Calculated properties

[r2SCAN+rVV10 with HSE06 band edges] Bi4Cu3La3 (#220), hydrogen interstitial, in the growth that favours it most (remark: further charges may be stable): energy of defect formation with the Fermi level at the gap centre = 1.29 eV
[r2SCAN with HSE06 band edges] high-temperature YB3H12, hydrogen vacancy, in equilibrium with the phases into which the crystal would decompose: energy of defect formation with the Fermi level at the gap centre = 0.75 eV
[r2SCAN with HSE06 band edges] ilmenite-type MgGeO3 (R-3), Al on Mg's site, in the growth that favours it most (remark: further charges may be stable): energy of defect formation with the Fermi level at the gap centre = 0.01 eV
[r2SCAN+rVV10 with HSE06 band edges] Bi2Mg2Ca (#164), calcium vacancy, in the growth that favours it most: energy of defect formation with the Fermi level at the gap centre = 0.17 eV
[r2SCAN with HSE06 band edges] pyrite-type CdS2, phosphorus on the sulfur site, in the growth that favours it most (remark: further charges may be stable): energy of defect formation with the Fermi level at the gap centre = 1.69 eV
[r2SCAN with HSE06 band edges] 24R-SiC, boron on the silicon site, site 3a at 0 0 0.71, in the growth that favours it most (remark: further charges may be stable): energy of defect formation with the Fermi level at the gap centre = 1.69 eV
[r2SCAN with HSE06 band edges] brannerite-type V2ZnO6, vanadium on the zinc site, in the growth that favours it most: energy of defect formation with the Fermi level at the gap centre = -0.20 eV
[r2SCAN+rVV10 with HSE06 band edges] In3CuP2Te2 (#115), tellurium vacancy, in the growth that favours it most: energy of defect formation with the Fermi level at the gap centre = 1.45 eV
[r2SCAN with HSE06 band edges] γ-TaON, interstitial nitrogen, in the growth that favours it most (remark: further charges may be stable): energy of defect formation with the Fermi level at the gap centre = 2.95 eV
[r2SCAN with HSE06 band edges] hexagonal delafossite ScCuO2, scandium vacancy, in the growth that favours it most (remark: further charges may be stable): energy of defect formation with the Fermi level at the gap centre = 1.32 eV
[r2SCAN with HSE06 band edges] Ag2ErTbSe4 (#35), thulium on the terbium site, in the growth that favours it most: energy of defect formation with the Fermi level at the gap centre = 0.02 eV
[r2SCAN with HSE06 band edges] Tl2I3O9 (#2), nitrogen on the oxygen site, site 2i at 0.47 0.62 0.81, in equilibrium with the phases into which the crystal would decompose (remark: further charges may be stable): energy of defect formation with the Fermi level at the gap centre = 4.95 eV
[r2SCAN with HSE06 band edges] Bi6MgO16S2 (#5), lead on the bismuth site, site 4c at 0.15 0.51 0.65, in the growth that favours it most (remark: further charges may be stable): energy of defect formation with the Fermi level at the gap centre = 0.14 eV
[r2SCAN with HSE06 band edges] Y2Hf2O5Se2 (I4/mmm), Mg on Y's site, in the growth that favours it most (remark: further charges may be stable): energy of defect formation with the Fermi level at the gap centre = 0.42 eV
[r2SCAN with HSE06 band edges] zircon-type ScPO4, hydrogen interstitial, in the growth that favours it most: energy of defect formation with the Fermi level at the gap centre = 1.63 eV
[r2SCAN with HSE06 band edges] zircon (ZrSiO4), interstitial silicon, in the growth that favours it most: energy of defect formation with the Fermi level at the gap centre = 3.10 eV
[r2SCAN with HSE06 band edges] In2BaO4 (#11), interstitial oxygen, in the growth that favours it most: energy of defect formation with the Fermi level at the gap centre = 2.02 eV
[r2SCAN with HSE06 band edges] PbNaB5O9 (#14), fluorine on the oxygen site, site 4e at 0.33 0.65 0.07, in the growth that favours it most (remark: further charges may be stable): energy of defect formation with the Fermi level at the gap centre = 0.72 eV
[r2SCAN with HSE06 band edges] Ag2AlBSe4 (I-4), Se vacancy, in the growth that favours it most: energy of defect formation with the Fermi level at the gap centre = 2.38 eV
[r2SCAN with HSE06 band edges] chalcopyrite SnMgP2, interstitial phosphorus, in the growth that favours it most (remark: further charges may be stable): energy of defect formation with the Fermi level at the gap centre = 2.38 eV
[r2SCAN with HSE06 band edges] kesterite ZnCu2GeS4, copper vacancy, site 2c at 0 0.5 0.25, in the growth that favours it most: energy of defect formation with the Fermi level at the gap centre = -0.03 eV
[r2SCAN with HSE06 band edges] Ag5SbS4 (#36), hydrogen interstitial, in the growth that favours it most: energy of defect formation with the Fermi level at the gap centre = 0.97 eV
[r2SCAN+rVV10 with HSE06 band edges] Zn3BeTe4 (I-42m), Pm on Zn's site, site 2a at 0 0 0, in the growth that favours it most: energy of defect formation with the Fermi level at the gap centre = 2.36 eV
[r2SCAN+rVV10 with HSE06 band edges] CaYCuTeSe2 (Cmcm), Te vacancy, in the growth that favours it most (remark: further charges may be stable): energy of defect formation with the Fermi level at the gap centre = 2.92 eV